First-principles data

a-Hf20Al18.5O49.2N12.3 was studied in r2SCAN+rVV10 (remark: a learned potential made the glass), where its dens. equals 7.094 g/cm^3, its Young's modulus E equals 169.416 GPa, its mean coordination of the cations equals 5.298, its average bond length d_avg equals 1.999 Å and its formation energy per atom equals -3.067 eV atom⁻¹.
Copper in an interstitial position (Cu_i) in rutile magnesium fluoride (under the most favorable growth conditions for the defect) was studied in r2SCAN with HSE06 band edges, where its formation energy with the Fermi level at midgap equals 3.29 eV.
Within r2SCAN, the (100) surface of BaMnAs2O8 (space group C2/m) (8.1 Å film) (remark: not the ground state) is found to have a surface electron affinity χ of 5.99 eV.
Within r2SCAN+U+rVV10, Mg3VBr8 (space group R-3m, rhombohedral) is found to have an average Bader charge of Mg of 1.71 e, an average Bader charge of V of 1.35 e and an average Bader charge of Br of -0.81 e.